{"formula": "FeCu3", "sg": "Fm-3m", "xc": "DFT-PBE", "remark": "another spin order may be lower", "magnetic moment [μB per formula unit]": 2.90}
{"formula": "PuO2(O2)·4H2O", "sg": "C2/c", "xc": "r2SCAN+rVV10", "magnetic moment [μB per formula unit]": 2.00}
{"formula": "Fe7Co", "sg": "R-3m", "xc": "PBEsol+SOC", "magnetic moment [μB per formula unit]": 17.69}
{"formula": "Ni3Pt3Co2", "sg": "Cm", "xc": "DFT (r2SCAN)", "remark": "another spin order may be lower", "magnetic moment [μB per formula unit]": 6.96}
{"formula": "Sn5CoU", "sg": "P4/mmm", "xc": "hybrid DFT (HSE06)", "remark": "another spin order may be lower", "magnetic moment [μB per formula unit]": 3.58}
{"formula": "BiPbAs", "sg": "P3m1", "xc": "r2SCAN+rVV10", "magnetic moment [μB per formula unit]": 0.00}
{"formula": "InPtTb", "sg": "P-62m", "xc": "DFT (r2SCAN)", "remark": "4f moments left out", "magnetic moment [μB per formula unit]": 0.00}
{"formula": "Rh2Fe3", "sg": "R-3m", "xc": "DFT (r2SCAN)", "magnetic moment [μB per formula unit]": 11.27}